Within r2SCAN, MnRh₆Cd₅ (Cmmm) is found to have a unit cell volume (24 atoms) of 385.5 Å³ and a volume per atom of 16.06 Å³.
Within revTPSS, γ-Mg₂GeO₄ is found to have a unit cell volume (56 atoms) of 566.4 Å³.